crystal; space group; method; remark; result
LaRhAsF; P4/nmm; r2SCAN+SOC; -; "unit cell volume 142.2 Å³; number of formula units Z 2"
CoAs; Pnma; DFT (PBEsol); -; unit cell volume (8 atoms) 102.9 Å³
cesium rubidium silver antimonide (Cs₂Rb₃AgSb₂); R3̄m; r2SCAN+rVV10; -; "unit cell volume (hexagonal axes) 1002 Å³; number of atoms in the cell 24"
titanium tantalum cobalt germanide (TiTaCo₂Ge₂); P4mm; MS-B86bl; -; "unit cell volume (Z = 1) 83.00 Å³; volume per atom 13.83 Å³"
SrGeF₆; Fm3̄m; HSE06 hybrid DFT; -; "unit cell volume 599.5 Å³; number of atoms in the cell 32"
Cr3TiTe6; P-31m; SCAN; -; "unit cell volume 255.9 Å³; number of formula units Z 1"
FeIrNiGa; F-43m; HSE06 hybrid DFT; doubtful; "unit cell volume 211.7 Å³; number of formula units Z 4"
C11b MoSi₂; -; DFT (PBEsol); -; "unit cell volume 79.62 Å³; number of atoms in the cell 6; volume per atom 13.27 Å³"
Rh4Co5; I4/mmm; DFT (PBEsol); -; "unit cell volume 214.7 Å³; number of atoms in the cell 18"
Cd₃ZnS₃Te; P3m1; DFT-LDA; -; "unit cell volume 199.9 Å³; number of atoms in the cell 8; volume per atom 24.99 Å³"
Sc6As3TeSe2; C2/m; HSE03; -; "unit cell volume 508.7 Å³; number of atoms in the cell 24"
W3GeSi5; Imm2; DFT (PBE); -; unit cell volume (18 atoms) 251.4 Å³